First-principles data

Task: estimate the DFT-r2SCAN result for tetragonal GaNi<sub>2</sub>Co (space group #123) (fixed PtNi<sub>2</sub>Ga cell).
Answer: softest optical mode frequency at q = 0 (negative if unstable) 126.2 cm-1

Q: What does DFT-r2SCAN give for NaIO3 (space group P63)?
A: The softest optical mode frequency at q = 0 (negative if unstable) is 87.15 cm-1, the lattice thermal conductivity at room temperature, averaged over x, y and z is 1.706 W m⁻¹ K⁻¹, the κ<sub>L</sub> (⊥ c, 300 K) is 1.758 W m⁻¹ K⁻¹ and the mean κ<sub>lat</sub> of the monoisotopic crystal at room temperature is 1.707 W m⁻¹ K⁻¹.

Task: estimate the PET-OMAD-S+D3(BJ) (machine-learned potential) result for hexagonal MoWS<sub>4</sub> (space group #187) (-2% [11-20] uniaxial strain).
Answer: softest optical mode frequency at q = 0 (negative if unstable) 35.19 cm-1

Task: estimate the r2SCAN+D3(BJ) result for orthorhombic InSbS<sub>3</sub> (space group #36) (-2.4% [010] uniaxial strain).
Answer: softest optical mode frequency at q = 0 (negative if unstable) 31.68 cm-1

Task: estimate the DFT-PBEsol result for monoclinic MgNaRbO<sub>2</sub> (space group #15) (P = 15 GPa).
Answer: softest optical mode frequency at q = 0 (negative if unstable) 75.13 cm-1, direction-averaged optical dielectric constant 3.122 and static refractive index n(0) averaged over directions 1.767

Q: What does DFT (LDA) give for InAl3N2As2 (space group P3m1)?
A: The softest optical mode frequency at q = 0 (negative if unstable) is 53.67 cm-1.

Q: What does Stillinger-Weber (force field) give for monoclinic Hg<sub>5</sub>ZnSe<sub>2</sub>Te<sub>4</sub> (space group #8) (P = 2 GPa)?
A: The softest optical mode frequency at q = 0 (negative if unstable) is 34.11 cm-1.

Task: estimate the DFT-PBEsol result for orthorhombic NbCa<sub>3</sub>N<sub>3</sub> (space group #63).
Answer: softest optical mode frequency at q = 0 (negative if unstable) 40.19 cm-1

Q: What does DFT-r2SCAN give for Na2CsNbO4 (space group I-42m)?
A: The softest optical mode frequency at q = 0 (negative if unstable) is 91.45 cm-1, the direction-averaged optical dielectric constant is 2.831, the static refractive index n(0) averaged over directions is 1.683 and the birefringence Δn (n<sub>e</sub> − n<sub>o</sub>) is 0.016.

Q: What does DFT-HSE06 give for K2ZnGeCl6 (space group No. 146) (+1.5% biaxial strain in the (10-10) plane)?
A: The softest optical mode frequency at q = 0 (negative if unstable) is 31.88 cm-1.

Q: What does DFT-r2SCAN give for monoclinic Au<sub>2</sub>SrBa<sub>4</sub>S<sub>7</sub>O (space group #8) (ε<sub>biax</sub> = -1.5% in the (100) plane)?
A: The softest optical mode frequency at q = 0 (negative if unstable) is 25.90 cm-1.

Task: estimate the DFT-PBEsol result for rhombohedral AlSc<sub>2</sub>YN<sub>4</sub> (space group #160).
Answer: softest optical mode frequency at q = 0 (negative if unstable) 122.1 cm-1

Task: estimate the rev-vdW-DF2 result for trigonal PtSn<sub>2</sub>Se<sub>6</sub> (space group #162) (ε<sub>biax</sub> = +1.5% in the (0001) plane).
Answer: softest optical mode frequency at q = 0 (negative if unstable) 51.52 cm-1

Q: What does PET-OMAD-S (machine-learned potential) give for orthorhombic SnCu<sub>2</sub>S<sub>2</sub>Se (space group #44)?
A: The softest optical mode frequency at q = 0 (negative if unstable) is 58.75 cm-1.

Q: What does DFT (LDA) give for Ag2ZnPbS4 (space group I-4) (-1.5% biaxial strain in the (001) plane) (remark: doubtful: differences from other cells or methods may come from unequal k-meshes, smearings or other settings)?
A: The softest optical mode frequency at q = 0 (negative if unstable) is 34.54 cm-1.

Task: estimate the DFT-r2SCAN result for wolframite-type TaScO<sub>4</sub> (+1.5% (010) biaxial strain, out-of-plane dimension fixed).
Answer: softest optical mode frequency at q = 0 (negative if unstable) 109.7 cm-1